DFT results

K3Cu2HgF9 (P-3m1)
functional: DFT-HSE06
calculated least direct gap: 3.02 eV